Calculated properties

| crystal | space group | theory | result |
|---|---|---|---|
| Cd2Mg2Se3Te | P3m1 | PET-MAD-S 1.6 (machine-learned potential) | unit cell volume 233.4 Å³; number of atoms in the cell 8; volume per atom 29.17 Å³ |
| Li3CuAgO4 | No. 8 | GGA-PBEsol | unit cell volume (Z = 2) 187.8 Å³ |
| MgRhH | No. 123 | r2SCAN+rVV10 | unit cell volume (Z = 1) 32.73 Å³ |
| LuScTa2O8 | No. 5 | GGA-PBEsol | unit cell volume 270.8 Å³; number of atoms in the cell 24 |
| Hf2ZrNbS8 | No. 6 | r2SCAN+rVV10+SOC | unit cell volume 259.7 Å³; number of formula units Z 1; volume per atom 21.64 Å³ |
| PbLa2S4 | No. 17 | r2SCAN+rVV10 | unit cell volume 675.1 Å³; number of formula units Z 4; volume per atom 24.11 Å³ |
| TaGeSi | No. 12 | GGA-PBEsol | unit cell volume 181.5 Å³; number of formula units Z 4 |
| Mg4Se3S | No. 187 | r2SCAN+rVV10 | unit cell volume 157.1 Å³; number of formula units Z 1 |
| WZrSi2 | No. 11 | r2SCAN+SOC | unit cell volume 126.4 Å³; number of atoms in the cell 8; volume per atom 15.80 Å³ |
| sodium disulfide (NaS) | No. 139 | MACE-MPA-0 (machine-learned potential) | unit cell volume (8 atoms) 228.3 Å³ |
| MoCu4Al3 | No. 123 | GGA-PBEsol | unit cell volume 103.9 Å³; number of atoms in the cell 8; volume per atom 12.99 Å³ |
| In2Ga2Se3Te | Cm | rVV10 | unit cell volume 473.8 Å³; number of atoms in the cell 16; volume per atom 29.61 Å³ |
| SrGe4O9 | No. 5 | r²SCAN | unit cell volume 351.1 Å³; number of formula units Z 2 |
| NbCoGe | Pnma | GGA-PBEsol | unit cell volume (12 atoms) 164.7 Å³ |
| PtTeSe | No. 156 | LDA | unit cell volume 64.33 Å³; number of atoms in the cell 3 |
| LiNbB4 | No. 191 | r²SCAN | unit cell volume (6 atoms) 55.80 Å³ |